CdBaPF in P4/nmm, No. 129 | DFT-r2SCAN (remark: without LO-TO splitting) | highest phonon wavenumber at q = 0 (without LO–TO splitting): 294 cm^-1
Ru3Sr2O9 in I23, No. 197, j: 0.31, double counting: following, bands: pbesol, kelvin: 600 | PBEsol+DMFT at 600 K with J = 0.31 eV | magnetic-ion contribution to the states at the poorer edge of the DMFT gap (0 if there is no gap or a wide band sets it): 0.00 %